DFT results

Compound & Space group & System & Functional & Remark & Defect formation energy with EF halfway between the VBM and CBM [eV] \\
\hline
CaB12H12 & C2/c & H vacancy, site 8f at 0.23 0.46 0.4, in equilibrium with the phases into which the crystal would decompose & r2SCAN with HSE06 band edges & further charges may be stable & 1.70 \\
BaSr2O3 & #164 & V_Sr, growth conditions giving the lowest defect formation energy & r2SCAN with HSE06 band edges & further charges may be stable & 1.06 \\
SrAg2SiS4 & #23 & P_Si, growth conditions giving the lowest defect formation energy & r2SCAN with HSE06 band edges & further charges may be stable & 1.39 \\
Sr2Al2O5 & Ima2 & La on Sr's site, in the growth that favours it most & r2SCAN with HSE06 band edges & - & -1.05 \\
Be2Sn2As3P & #5 & Pm_Sn, growth conditions giving the lowest defect formation energy & r2SCAN with HSE06 band edges & - & 2.29 \\
antiperovskite Ca3SnO & #221 & N_Sn, growth conditions giving the lowest defect formation energy & r2SCAN with HSE06 band edges & - & 3.17 \\
Ba$_{13}$Sn$_8$Si$_6$As$_{22}$ & I$\bar{4}$2m, No. 121 & substitutional samarium on the tin site, optimal growth conditions for forming the defect & r2SCAN+rVV10 with HSE06 band edges & - & 1.62 \\
ZrS3 & #11 & F_S, crystallographic site 2e at (0.74, 0.25, 0.45), synthesis conditions most favoring the defect & r2SCAN+rVV10 with HSE06 band edges & further charges may be stable & 1.09 \\